crystal; symmetry; system; theory; result
YPt7Sn2Ge2; I4/mmm; -; r²SCAN; "plasma energy ħω_p 4.34 eV; Fermi velocity vF (rms) 6.90 ×10⁵ m/s; electrical resistivity times electron MFP 19.3 ×10⁻¹⁶ Ω m²; ħω_p,min 2.80 eV; largest intraband plasma frequency 4.93 eV; ρλ product along the best axis 15.1 ×10⁻¹⁶ Ω m²"
SrYScTe4; P2/m; (100) surface, ending in half a plane of Sc over Te, from the bulk band edges; r2SCAN+rVV10; valence band maximum below the vacuum level 4.09 eV
La4BiTeSe2; P2/m; -; r2SCAN+rVV10; Fermi-level DOS including spin-orbit effects 0.48 per eV per atom
Ca₅B₃O₉F; Cm, no. 8; -; r2SCAN0; calculated band gap Eg 7.12 eV
Sn₄AgTe₅; I4/mmm, no. 139; -; r2SCAN+rVV10; (ρλ)_max (worst transport axis) 29.4 ×10⁻¹⁶ Ω m²
C12H18N4O6U; P-1; -; r2SCAN+rVV10; "EFG tensor eigenvalue Vzz for U 108 ×10²¹ V/m²; asymmetry parameter of the electric field gradient at U 0.07"
Tl₂TeS₄; P2₁/c, no. 14; -; r2SCAN+rVV10; average volume per atom 29.2 A^3/atom
C₁₂H₆F₂N₂O₄Zn; Fdd2, no. 43; -; r2SCAN+SOC; "VB spin splitting 0.00 meV; SOC-induced conduction-band spin splitting 0.00 meV"
WTi₂Si₆; C222, no. 21; -; r2SCAN+rVV10; r2SCAN+rVV10 work of adhesion Wad with Zn(0001) 2.05 J/m^2
LaRbF₄; P4/mmm, no. 123; -; r2SCAN+SOC; "VB spin splitting 0.00 meV; spin-splitting parameter α of the valence band 0.00 eV Å; SOC-induced conduction-band spin splitting 0.00 meV; spin-splitting coefficient α for conduction electrons 0.00 eV Å"
TiZr₄LiGe₄; P4/m, no. 83; -; r²SCAN; heat of formation -0.78 eV/atom
Nb₂Hf₃B₆; Cmmm, no. 65; -; r²SCAN; average volume per atom 11.5 A^3/atom
LiMg2InTe4; I-42m; -; r2SCAN+rVV10 shifted to the HSE06 gap; "calculated offset of the absorption onset above the band gap 0.05 eV; direct absorption edge (α = 10 μm⁻¹) 3.08 eV; linear absorption coefficient (direct transitions, 589 nm) 0.00 per μm; theoretical maximum power conversion efficiency of a 0.5 μm thick solar cell from direct absorption 8.3 %"
Sn₄Al₂Y₃; C2/m, no. 12; -; r²SCAN; "yttrium 4d occupation number per atom 2.1; centre of gravity of the occupied Y 4d states with respect to the Fermi energy -2.47 eV; aluminum 3p occupation number per atom 2.1; centre of gravity of the occupied Al 3p states with respect to the Fermi energy -3.98 eV; tin 5s occupation number per atom 1.3; centre of gravity of the occupied Sn 5s states with respect to the Fermi energy -7.66 eV"
YMgNi; Pmma; -; r²SCAN; "450 nm reflectance 57 %; 550 nm reflectance 58 %; 633 nm reflectance 58 %; 650 nm reflectance 59 %"
Na3Er3ZrS8; R-3m; -; r2SCAN shifted to the HSE06 gap; "long-wavelength refractive index 2.29; ε∞ 5.23; n at 589 nm 2.43; long-wavelength birefringence 0.173; birefringence Δn at 589 nm 0.228; direct absorption edge (α = 1 μm⁻¹) 2.92 eV"
PaLi₃Br₈; R-3m, no. 166; -; r2SCAN+rVV10 shifted to the HSE06 gap; "long-wavelength refractive index 1.93; ε∞ 3.72; n at 589 nm 2.02; long-wavelength birefringence 0.019; birefringence Δn at 589 nm 0.038; direct absorption edge (α = 1 μm⁻¹) 2.64 eV"
C₇H₅MnNO₅; P2₁/c, no. 14; -; r2SCAN+rVV10; "shear modulus 16.1 GPa; Young's modulus (Y) 41.8 GPa; negative ratio of transverse to axial strain 0.30; ρ 2.14 g cm⁻³; bulk modulus −V(∂P/∂V) 32.0 GPa; universal anisotropy index A^U 2.7"
Mg14NbBi; P-6m2; -; r²SCAN; "mean atoms-in-molecules (AIM) charge on Mg 0.64 e; mean atoms-in-molecules (AIM) charge on Nb -6.03 e; mean atoms-in-molecules (AIM) charge on Bi -2.60 e"
Zr₃Hf₃Sc; P6₃/m, no. 176; -; r²SCAN; "λ at the reflectance dip 740 nm; reflectance R(λ_dip) 55 %"
Tb3Mn3Ga2Si; P-62m; (0001) surface, ending in Tb3Si over Mn3Ga2; r²SCAN; electron work function 3.40 eV
Zn₃PdY₃Si₂; P-62m, no. 189; -; r²SCAN; "volume-normalised absorption cross-section of a small spherical particle in water over 400–700 nm 12 μm²/μm³; volume-normalised absorption cross-section of a small spherical particle in water over 700–1350 nm 5.6 μm²/μm³"
Ca7Rh20B14; Fmmm; -; r²SCAN; "volume-normalised absorption cross-section of a small spherical particle in water over 400–700 nm 17 μm²/μm³; volume-normalised absorption cross-section of a small spherical particle in water over 700–1350 nm 6.0 μm²/μm³"
Sn₂GaIn₂Mg; Ibam, no. 72; -; r²SCAN; "nearest-neighbour Ga–Sn distance 2.88 angstrom; nearest-neighbour In–Sn distance 2.98 angstrom; nearest-neighbour Mg–Sn distance 3.02 angstrom"
Co₄SmB₄; P4₂/n, no. 86; -; r²SCAN; DOS at the Fermi level 0.40 per eV per atom
K3Ga2As2; Immm; -; r2SCAN+rVV10; "volume-normalised absorption cross-section of a small spherical particle in water over 400–700 nm 7.2 μm²/μm³; volume-normalised absorption cross-section of a small spherical particle in water over 700–1350 nm 1.7 μm²/μm³"
Sc2InYN4; R-3m; -; GGA-PBEsol; Debye temperature ΘD from the average sound velocity 645.0 K
Zn₃AuSr₂Ge₄; P-4m2, no. 115; -; r²SCAN; DOS at the Fermi level 0.29 per eV per atom
Sn₄Cu₄Nd₃; Immm, no. 71; -; r²SCAN; average interband ε₂ between 800 and 2500 nm 22
Y2Zn17; P63/mmc; -; r²SCAN; "yttrium 4d occupation number per atom 3.1; centre of gravity of the occupied Y 4d states with respect to the Fermi energy -2.11 eV; zinc 3d occupation number per atom 10; centre of gravity of the occupied Zn 3d states with respect to the Fermi energy -7.79 eV"
LiPd3Al; Cmcm; -; r²SCAN; "Pd-4d N(EF) per eV per Pd atom 0.18; Al-3p N(EF) per eV per Al atom 0.35"
Sn0.111Hf0.889Se2; P-3m1; random alloy; r2SCAN+rVV10; "alloy formation energy relative to the end members 16.6 meV/atom; interaction parameter Ω 0.505 eV per shared site; ρ 7.17 g cm⁻³; relative volume deviation from Vegard's law 0.5 %"